DFT results

YMn6GaGe5 [P-6m2]; r2SCAN meta-GGA; minimum Ge–Ge interatomic distance: 2.51 Å; Mn–Ga nearest-neighbor distance: 2.56 Å; Mn–Ge nearest-neighbor distance: 2.56 Å; Y–Ge nearest-neighbor distance: 2.86 Å
calcium lutetium oxide CaLu2O4 [Pnma, #62], conduction-band electrons; r2SCAN with spin–orbit coupling; absolute Seebeck coefficient S(T = 300 K) at doping level N = 1e+18 cm⁻³: -472 uV/K; absolute Seebeck coefficient S(T = 300 K) at doping level N = 1e+19 cm⁻³: -278 uV/K; absolute Seebeck coefficient S(T = 300 K) at doping level N = 1e+20 cm⁻³: -110 uV/K; absolute Seebeck coefficient S(T = 300 K) at doping level N = 1e+21 cm⁻³: -27 uV/K
UPSe [P4/nmm]; r2SCAN meta-GGA; mean imaginary part of the interband dielectric function from 800 to 2500 nm: 19
intermetallic ZrTiFe2 [P4/mmm, #123]; r2SCAN meta-GGA; Zr 4d contribution to N(EF) in states per eV per Zr atom: 0.39; Ti 3d contribution to N(EF) in states per eV per Ti atom: 0.44; Fe 3d contribution to N(EF) in states per eV per Fe atom: 0.71
PbSe (100) [Fm-3m]/RbLaS2 (10-14) [R-3m] heterostructure; r2SCAN+rVV10 with HSE06 band edges; barrier height for holes going from PbSe to RbLaS2: 1.68 eV; barrier height for electrons going from RbLaS2 to PbSe: -1.44 eV
MgLiN3O6 [R3m, #160]; GGA-PBEsol; static εr: 5.5
LiMgRhO4 [Imma]; r2SCAN meta-GGA; E_form: -1.69 eV per atom
hafnium titanium palladium antimonide Hf2TiPd4Sb4 [I-42m, #121]; HSE06 hybrid DFT; computed smallest direct gap: 1.07 eV; computed electronic band gap Eg with SOC included: 0.84 eV; computed direct band gap with SOC: 1.04 eV
Bi (0001) bonded to GaN (10−10) (wurtzite type); r2SCAN+rVV10; vertical distance across the interface: 2.56 Å
intermetallic TaNbAu10 [C2/m, #12]; PBEsol+DMFT; maximum PM-phase persistent d-shell moment: 0.648 Bohr magnetons; maximum equal-time d-shell moment: 1.913 Bohr magnetons; quasiparticle mass enhancement: 1.188
zinc chromium tin selenide ZnCrSnSe4 [Imma, #74]; r2SCAN meta-GGA; Zn–Se nearest-neighbor distance: 2.48 Å; Cr–Se nearest-neighbor distance: 2.55 Å; Sn–Se nearest-neighbor distance: 2.76 Å
barium strontium zinc silicide BaSrZnSi [R3m, #160], on the lattice of BaSrZnAl; PBEsol+SOC; near-Fermi-level density of states (DOS, window half-width ≈ 0.2 eV): 0.554 states/eV per atom; ⟨vF⟩: 2.437 10⁵ m/s
Zn(0001) on MgGa2O4(001) (spinel structure); r2SCAN+rVV10 (remark: this method failed a lab check: a work of adhesion's change between two substrates); interfacial cleavage energy: 0.51 J/m^2; min(W_sep, 2γ_metal): 0.51 J/m^2; contact angle: 97 °
CuAu-I ordered GaInAs2, conduction-band electrons; r2SCAN with spin–orbit coupling (remark: The undoped crystal's own electrons and holes change the coefficient by 10 μV/K or more up to 10¹⁸ per cm³ at 900 K, and the second set's often at heavier doping and lower temperature too. Those values hang on the gap, and on giving electrons and holes the same relaxation time. r2SCAN usually makes a gap too narrow. HSE06 gives these bands a gap of 0.59 eV); peak thermoelectric power factor per relaxation time at 600 K for a thermopower magnitude of 100 μV/K or more: 1.8 ×10¹⁰ W/(m K² s)
calcium zinc beryllium oxide CaZn2BeO4 [I-42m, #121]; DD-r2SCANH with spin-orbit coupling; minimum direct energy gap less the fundamental gap with the dielectric-dependent hybrid DD-r²SCANH: 0.00 eV
4H-ZnS, neutral zinc-site vacancy (V_{Zn}), site 2b at 1/3 2/3 0.25, Zn-rich; r2SCAN meta-GGA; energy of formation: 4.60 eV
lithium aluminum sulfide LiAlS2 [P-4m2, #115]; GGA-PBEsol; GH: 21.26 GPa; E_VRH: 56.06 GPa; c11: 113.0 GPa; c12: 15.66 GPa; c13: 35.65 GPa
cesium potassium uranium fluoride CsK2UF6 [R3, #146]; r2SCAN+U; cesium 5p occupation number per atom: 5.9; Cs 5p-band center vs. VBM (occupied states): -10.17 eV; potassium 3p occupation number per atom: 6.0; K 3p-band center vs. VBM (occupied states): -15.04 eV; uranium 6d occupation number per atom: 0.9; U 6d-band center vs. VBM (occupied states): -6.84 eV
Au2Sr4AsP [P2/m, #10], on the lattice of Ba4Au2AsP; HSE06 hybrid DFT; avg. NN distance rNN: 3.256 Å; ⟨dNN⟩ (Sr site, 6-fold coordination): 3.387 Å
intermetallic CaLaPt4In2 [P-6m2, #187]; r2SCAN meta-GGA; B0: 102 GPa
barium cobalt fluoride BaCoF5 [C2/m, #12]; r2SCAN+U; magnetic moment: 0.00 μ_B/atom
ZnTi2O10P2 [Fdd2, #43]; r2SCAN meta-GGA; computed bandgap: 3.47 eV
actinium mercury osmium oxide Ac2HgOsO8 [C2/m, #12]; r2SCAN meta-GGA; convex hull distance ΔE_hull: 0.0 meV/atom; cohesive energy: 5.27 eV per atom; density ρ: 8.40 g/cc; formation energy per atom including spin-orbit coupling: -2.074 eV per atom
sodium mercury gallium sulfide NaHg2GaS4 [P1, #1]; optB88-vdW (remark: doubtful: it includes the strain energy of another functional's geometry); ΔE relative to the I-42m configuration: 20.89 meV/atom
Ga2AlPAs2 [Imm2]; DFT-LDA; computed minimum direct band gap: 1.167 eV
silver tungsten oxide Ag2WO4 [Pnnm, #58]; r2SCAN meta-GGA; convex hull distance ΔE_hull: 0.0 meV/atom; cohesive energy: 4.99 eV per atom; density ρ: 8.12 g/cc; formation energy per atom including spin-orbit coupling: -1.400 eV per atom [expt.: Ag2WO4 (high-temperature, Pnn2): density = 7.88 g/cm³; Ag2WO4 (phase not stated): formation enthalpy = -221.2 kcal/mol (298 K)]
La2Cu2In [P4/mbm]; r2SCAN meta-GGA; R(450 nm): 47 %; R(550 nm): 53 %; R(633 nm): 52 %; R(650 nm): 52 %
strontium tungsten fluoride SrWF5 [C2/c, #15]; r2SCAN+U shifted to the HSE06 gap; long-wavelength refractive index: 1.50; electronic contribution to the dielectric constant: 2.25; n at 589 nm: 1.51; long-wavelength refractive-index anisotropy: 0.013; birefringence at 589 nm: 0.014; Abbe value: 59
AlSbO4 [Pnc2, #30]; r2SCAN meta-GGA; Vzz(Al): 0.60 ×10²¹ V/m²; EFG asymmetry parameter η at the Al site: 0.71; absolute value of eQV_zz/h at the aluminum nucleus: 2.14 MHz; frequency of the uppermost Al NQR line: 0.593 MHz; Vzz(Sb): -12.3 ×10²¹ V/m²; EFG asymmetry parameter η at the Sb site: 0.38
CaPd4Sn12 [Im-3]; r2SCAN meta-GGA; EFG asymmetry parameter η at the Sn site: 0.98
aluminum bismuth oxide AlBiO3 [C2/m, #12], +2% biaxial strain in the (001) plane, other dimensions held; GGA-PBEsol; median energy of optical transitions: 6.120 eV; strain energy: 7.265 meV/atom; avg. in-plane stress (+ = tension): 4.997 GPa
Cd3Hg2Se4Te [Imm2, #44], -1% biaxial strain in the (100) plane; r2SCAN meta-GGA; cell volume per atom: 30.1 Å³/atom